At the PBEsol+DMFT level, Zn5Rh2La (Immm, No. 71) shows an electronic specific heat coefficient of 8.328 mJ/(mol K²).